Computed values

DFT (r2SCAN) run on TiIr5 [Cmmm] finished: D(E_F) = 0.79 per eV per atom